Simulation summary

## ordered Sr₀.₅Ca₀.₅Ir₂Ge₂ in Cmmm, orthorhombic
PBEsol results
remark: without LO-TO splitting
top zone-centre optical mode: 269 cm^-1

## Sn₂MoF₈ in P-1, triclinic
r2SCAN+U+rVV10 results
remark: without LO-TO splitting
top zone-centre optical mode: 611 cm^-1